Simulation summary

When L10 CoNi is calculated with r2SCAN, the isochoric heat capacity (50 K) is 6.6 J/(mol K), the isochoric heat capacity (100 K) is 24.8 J/(mol K), the isochoric heat capacity (200 K) is 41.0 J/(mol K), the isochoric heat capacity (298 K) is 45.6 J/(mol K), the isochoric heat capacity (600 K) is 48.8 J/(mol K) and the isochoric heat capacity (1000 K) is 49.4 J/(mol K).